First-principles data

At the r2SCAN with HSE06 band edges level, an aluminum substitutional on titanium in Ti3O3N2 in Cm (Wyckoff position 2a at (0, 0, 0), chemical potentials set by the host's decomposition phases) (remark: further charges may be stable) shows a ΔE_f(q = 0) with the Fermi energy at the VBM of 2.42 eV and a ΔE_f(q = -1) with the Fermi energy at the VBM of 2.81 eV.
At the HSEsol+SOC level, La2AgAuIn2Ga4 in C2 (+1.6% equibiaxial strain in (001), other strain components zero) shows a mean density of states in a window of roughly ±0.2 eV centred on E_F of 0.246 states/eV per atom.